Compound  Space group  System  Method  Mean isomer shift against Ir metal [mm/s]
Ir$_{6}$NbV  P$\bar{6}$m2  Ir-193 Mossbauer data  DFT (r2SCAN)  0.64
Ge$_{4}$Ir$_{5}$La$_{2}$  Fmmm  Ir-193 Mossbauer data  DFT (r2SCAN)  -0.38